DFT results

formula & space group & method & result \\
\hline
V$_{3}$O$_{4}$F$_{2}$ & P$\bar{1}$ & r2SCAN+U & mean Bader basin volume (V) 7.7 Å³; mean Bader basin volume (O) 12.4 Å³; mean Bader basin volume (F) 11.4 Å³ \\
AlFe$_{3}$Ge & R$\bar{3}$m & DFT-r2SCAN & mean Bader basin volume (Fe) 13.8 Å³; mean Bader basin volume (Al) 9.4 Å³; mean Bader basin volume (Ge) 17.6 Å³ \\
Li$_{2}$SiF$_{6}$ (lithium fluorosilicate) & P321 & DFT-r2SCAN & mean Bader basin volume (Li) 3.0 Å³; mean Bader basin volume (Si) 2.3 Å³; mean Bader basin volume (F) 13.1 Å³ \\
Li$_{3}$AtBr$_{2}$ & Cc & r2SCAN+rVV10 & mean Bader basin volume (Li) 4.0 Å³; mean Bader basin volume (At) 61.0 Å³; mean Bader basin volume (Br) 46.8 Å³ \\